{"compound": "Ba2PtIrN2", "space_group": "Pmmm", "method": "PBEsol with spin–orbit coupling", "plasma energy [eV]": 4.4, "root mean square Fermi speed [×10⁶ m/s]": 0.71, "states of both spins at Fermi level [per eV per atom]": 0.30, "electron phonon coupling lambda": 0.12, "transport electron phonon coupling": 0.13, "phonon energy below which half of the transport coupling lies [meV]": 16}
{"compound": "Sc-Nb-Co compound ScNbCo4", "space_group": "No. 216", "method": "DFT-PBEsol", "bulk modulus [GPa]": 219}
{"compound": "potassium nickel(IV) periodate (KNiIO6)", "space_group": "No. 149", "method": "DFT-r2SCAN", "largest longitudinal e [C/m²]": 0.25, "largest longitudinal d [pC/N]": 2.3, "largest shear d [pC/N]": 5.3, "size of hydrostatic d [pC/N]": 0.0, "largest longitudinal g [mV m/N]": 26.6, "largest thickness coupling k2 [%]": 0.4}
{"compound": "hafnium titanium tin carbide HfTi2SnC", "space_group": "No. 123", "method": "DFT-r2SCAN", "remark": "metallic, and in good metals electrons carry most of the heat", "bulk over shear modulus": 2.11, "longitudinal sound speed [km/s]": 5.45, "transverse sound speed [km/s]": 2.94, "mean sound speed [km/s]": 3.28, "Debye temperature [K]": 385, "minimum lattice thermal conductivity [W/(m K)]": 0.98}
{"compound": "palladium copper silicide Pd8Cu2Si", "space_group": "No. 12", "method": "DFT-r2SCAN", "unscreened plasma energy of free electrons [eV]": 3.74, "least unscreened plasma energy over polarisations [eV]": 2.93, "plasmonic quality −ε1/ε2 at 633 nm": 0.35, "sunlight absorbed by an opaque piece [%]": 36, "daylight through a 10 nm film [%]": 23, "width of hyperbolic range [eV]": 0.00}
{"compound": "cesium silver cobalt bromide CsAgCo2Br6", "space_group": "No. 15", "method": "r2SCAN+U+rVV10", "Neel temperature [K]": 16, "mean field temperature [K]": 60, "Curie Weiss temperature [K]": -66}
{"compound": "magnesium aluminum selenide MgAl2Se4", "space_group": "No. 164", "method": "r2SCAN+rVV10", "density [g/cm³]": 3.90, "energy above competing phases [meV/atom]": 21, "cohesive energy [eV/atom]": 4.00}
{"compound": "Co-Rh-Ir compound CoRhIr2", "space_group": "No. 119", "method": "DFT-r2SCAN", "sizes of spin moments (with spin-orbit coupling, Co) [μB]": 2.03}
{"compound": "Y-Sc-Rh-Cu compound YScRhCu", "space_group": "No. 216", "method": "DFT-r2SCAN", "interband ε2 (0.5 eV)": 86, "interband ε2 (0.75 eV)": 29, "interband ε2 (1 eV)": 16, "interband ε2 (1.25 eV)": 12, "interband ε2 (1.5 eV)": 9.0, "interband ε2 (2 eV)": 9.5}
{"compound": "MgZr2Al", "space_group": "P4/mmm", "method": "BEEF-vdW", "lowest optical phonon at the zone centre (negative if imaginary) [cm⁻¹]": 110.8}
{"compound": "yttrium scandium zirconium antimonide YScZr2Sb2", "space_group": "No. 107", "method": "DFT-r2SCAN", "magnetisation [T]": 0.053, "spin polarisation at Fermi level [%]": -18}
{"compound": "bismuth manganese indium sulfide BiMnIn2S6", "space_group": "No. 11", "method": "DFT-r2SCAN", "mean field temperature [K]": 149, "Curie Weiss temperature [K]": -148, "magnon bandwidth [meV]": 23}